crystal, symmetry, functional, result, lab value
Cu2P2O7, Imm2, r²SCAN, ρ_calc 3.30 g/cm3; cohesive energy 4.90 eV/atom, Cu2P2O7 (C2/c): density = 4.15 g/cm³
Bi25O24Cl27, Cm, r2SCAN+rVV10, ρ_calc 6.11 g/cm3; energy relative to competing phases 27 meV per atom; cohesive energy 3.67 eV/atom, -
InY3B, Pm-3m, r²SCAN, ρ_calc 5.06 g/cm3; energy relative to competing phases 83 meV per atom; cohesive energy 4.59 eV/atom; density of states at the Fermi level 0.96 per eV per atom, -
P2H6O2, Cmme, r2SCAN+D4, ρ_calc 1.81 g/cm3; energy relative to competing phases 75 meV per atom, -